Simulation summary

When p-type conduction in ZnCo2Se4 (space group Fd-3m) is calculated with r2SCAN + SOC (remark: The undoped crystal's own electrons and holes change the coefficient by 10 μV/K or more up to 10¹⁸ per cm³ at 300 K, up to 10²⁰ at 600 K and up to 10²⁰ at 900 K, and the second set's often at heavier doping and lower temperature too. Those values, of which some even have their sign reversed, hang on the gap, and on giving electrons and holes the same relaxation time. r2SCAN usually makes a gap too narrow. HSE06 gives these bands a gap of 0.91 eV), the maximum power factor per unit relaxation time (PF/τ) at room temperature is 8.7 ×10¹⁰ W/(m K² s), the maximum power factor per unit relaxation time (PF/τ) at 600 K is 21 ×10¹⁰ W/(m K² s) and the maximum power factor per unit relaxation time (PF/τ) at 900 K is 31 ×10¹⁰ W/(m K² s).
When ordered LaNi2Sb1.5P0.5 (space group P-4m2) is calculated with r²SCAN, the volume-normalized absorption cross section of a small nanosphere in water (400–700 nm) is 17 μm²/μm³ and the volume-normalized absorption cross section of a small nanosphere in water (700–1350 nm) is 7.1 μm²/μm³.
We ran the study of doping limits (r2SCAN+rVV10, against HSE06's band edges) on HfW2O2Se4 (space group P-3m1) and found that its depth of the n-type pinning level below the bottom of the conduction band is -0.26 eV.
When ordered Cd0.75Hg0.25Se (space group Pm) (-1.2% biaxial strain in the (100) plane) is calculated with LDA, the strain energy E_s is 2.238 meV/atom and the average in-plane normal stress (+ tensile, − compressive) is -1.081 GPa.
When HfNb6Cl18 (space group R-3) is calculated with r2SCAN+rVV10 shifted to the HSE06 gap, the computed absorption onset energy minus bandgap is 0.07 eV, the E_onset (direct absorption, α = 10/μm) is 1.56 eV, the coefficient of direct absorption for 589 nm light is 0.063 per μm and the ideal solar cell efficiency for a 0.5 μm thick absorber with direct absorption only is 17.4 %.
We ran HSE06 on HfTe2 (space group P63mc) (-1% biaxial strain in the (0001) plane) and found that its computed energy band gap is 0.00 eV.
We ran GGA-PBEsol on ordered Mg0.125Hg0.125Zn0.75S0.5Se0.5 (space group Fmm2) and found that its bulk modulus B_0 is 66 GPa.
We ran r²SCAN on RbAgRe2O8 (space group C2/m) and found that its E_form is -1.69 eV per atom.